Formula  Symmetry  Case  experimental value  Theory  Remark  Result
KPdCl3  C2/m  -  -  r2SCAN+rVV10  -  field gradient Vzz (K) -1.03 ×10²¹ V/m²; field gradient's asymmetry (K) 0.65; quadrupole coupling size (K) 1.50 MHz; highest NQR line (K) 0.803 MHz
monoclinic HfSn₂Te₆  C2/m, monoclinic  uniaxial ε_[001] = -1.5%, ε⊥ = 0  -  rev-vdW-DF2  -  computed band gap 0.00 eV
CrSi  P213  -  formation enthalpy = -15 kcal/mol (298 K)  BLYP  -  formation energy -0.02 eV/atom
orthorhombic AmICl  Pnma, orthorhombic  -  -  r2SCAN+rVV10  -  effective density of valence states at 300 K 2.1e+21 per cm³; distance to the next valence band of its spin 0.00 eV; distance to the valence top of the other spin 2.64 eV
trigonal Pd₂Ga₃  P3̄m1, trigonal  -  -  r2SCAN meta-GGA  -  computed band gap 0.00 eV
orthorhombic ZrMoGe  Pnma, orthorhombic  -  -  r2SCAN meta-GGA  -  resistivity times mean free path along worst axis 30.6 ×10⁻¹⁶ Ω m²
orthorhombic Cs₂S₃  Cmc2₁, orthorhombic  -  -  r2SCAN + spin-orbit coupling  -  r2SCAN gap with the coupling 1.65 eV
tetragonal MgGeP₂  P4̄m2, tetragonal  free carriers (electrons)  -  r2SCAN + spin-orbit coupling  The undoped crystal's own electrons and holes change the coefficient by 10 μV/K or more up to 10¹⁸ per cm³ at 600 K and up to 10¹⁹ at 900 K, and the second set's often at heavier doping and lower temperature too. Those values hang on the gap, and on giving electrons and holes the same relaxation time. r2SCAN usually makes a gap too narrow. HSE06 gives these bands a gap of 1.01 eV  Seebeck coefficient at 900 K (doping 1e+18 per cm³) -183 μV/K; Seebeck coefficient at 900 K (doping 1e+19 per cm³) -279 μV/K; Seebeck coefficient at 900 K (doping 1e+20 per cm³) -172 μV/K; Seebeck coefficient at 900 K (doping 1e+21 per cm³) -92 μV/K